r²SCAN+rVV10 gives Cd<sub>2</sub>SnCl<sub>8</sub> (I-42m, #121) an electron DOS mass m<sub>de</sub> of 0.57 m_e, a N<sub>c</sub> at 300 K of 1.1e+19 cm^-3, an energy separation to the next conduction band of 1.05 eV, a m<sub>h</sub> of 3.7 m_e, a valence band DOS mass of 6.2 m_e and an effective density of states in the valence band at 300 K of 3.9e+20 cm^-3. r²SCAN+rVV10 gives TlUO<sub>3</sub>Cl (P2<sub>1</sub>/m, #11) an electron DOS mass m<sub>de</sub> of 23 m_e, a N<sub>c</sub> at 300 K of 2.7e+21 cm^-3, an energy separation to the next conduction band of 0.00 eV, a m<sub>h</sub> of 4.3 m_e, a valence band DOS mass of 3.6 m_e and an effective density of states in the valence band at 300 K of 1.7e+20 cm^-3. r²SCAN+rVV10 predicts that RbLiPu<sub>2</sub>Br<sub>8</sub> (P2/m, #10) has an electron DOS mass m<sub>de</sub> of 7.5 m_e, a N<sub>c</sub> at 300 K of 5.2e+20 cm^-3, a spacing of the two lowest conduction bands in the spin channel of the CBM of 0.12 eV, an energy offset to the CBM of the other spin channel of 1.67 eV, a valence band DOS mass of 22 m_e and an effective density of states in the valence band at 300 K of 2.7e+21 cm^-3. r2SCAN meta-GGA gives LaCrOS2 (Pnma) an electron DOS mass m<sub>de</sub> of 1.9 m_e, a N<sub>c</sub> at 300 K of 6.5e+19 cm^-3, a spacing of the two lowest conduction bands in the spin channel of the CBM of 0.00 eV, an energy offset to the CBM of the other spin channel of 0.09 eV, a m<sub>h</sub> of 1.1 m_e and a valence band DOS mass of 1.5 m_e. r²SCAN+rVV10 gives C<sub>3</sub>H<sub>2</sub>K<sub>2</sub>O<sub>5</sub> (P2<sub>1</sub>/c, #14) an electron DOS mass m<sub>de</sub> of 4.9 m_e, a N<sub>c</sub> at 300 K of 2.7e+20 cm^-3, an energy separation to the next conduction band of 0.00 eV, a m<sub>h</sub> of 31 m_e, a valence band DOS mass of 21 m_e and an effective density of states in the valence band at 300 K of 2.4e+21 cm^-3. r2SCAN meta-GGA gives K<sub>2</sub>ZrW<sub>3</sub>O<sub>12</sub> (R-3m, #166) an electron DOS mass m<sub>de</sub> of 6.4 m_e, a N<sub>c</sub> at 300 K of 4e+20 cm^-3, an energy separation to the next conduction band of 0.00 eV, a m<sub>h</sub> of 2.8 m_e, a valence band DOS mass of 10 m_e and an effective density of states in the valence band at 300 K of 8.5e+20 cm^-3. r2SCAN meta-GGA predicts that Sb6O7(SO4)2 (Ccc2) has an electron DOS mass m<sub>de</sub> of 1.3 m_e, a N<sub>c</sub> at 300 K of 3.8e+19 cm^-3, an energy separation to the next conduction band of 0.22 eV, a m<sub>h</sub> of 18 m_e, a valence band DOS mass of 8.2 m_e and an effective density of states in the valence band at 300 K of 5.9e+20 cm^-3. r²SCAN+rVV10 predicts that CsLi<sub>2</sub>TaSe<sub>4</sub> (Ama2, #40) has an electron DOS mass m<sub>de</sub> of 2.2 m_e, a N<sub>c</sub> at 300 K of 8e+19 cm^-3, an energy separation to the next conduction band of 0.00 eV, a m<sub>h</sub> of 1.3 m_e, a valence band DOS mass of 1.3 m_e and an effective density of states in the valence band at 300 K of 3.7e+19 cm^-3.